Computed values

With r²SCAN+rVV10, we obtain for triclinic C22H18N4O6 (space group #2) a number of electrons in occupied 2p states per N atom of 3.3 and an occupied N 2p band centre relative to the VBM of -5.37 eV.
Calculations on monoclinic Cu2CdSiSe2S2 (space group #5) with DFT-r2SCAN (remark: signs depend on the cell's orientation) yield a piezoelectric constant e14 of -0.03 C/m2, a piezoelectric constant e16 of 0.16 C/m2, a piezoelectric constant e21 of 0.22 C/m2, a piezoelectric constant e22 of 0.04 C/m2, a piezoelectric constant e23 of -0.18 C/m2 and a piezoelectric constant e25 of -0.12 C/m2.
Calculations on UBiTe (space group P4/nmm) with DFT-PBEsol yield a density of states within about 0.2 eV of the Fermi energy of 2.486 states/eV per atom, a near-E_F spin polarization of 89.24 % and a largest single-site spin moment (m_max) of 2.508 Bohr magnetons.
With r²SCAN+rVV10 with HSE06 band edges, we obtain for substitutional Sn on the Bi site in rhombohedral BiSbTe3 (space group #160) an acceptor ionization energy (0/1-) of 0.00 eV and an E_CBM - E(0/1-) of 0.64 eV.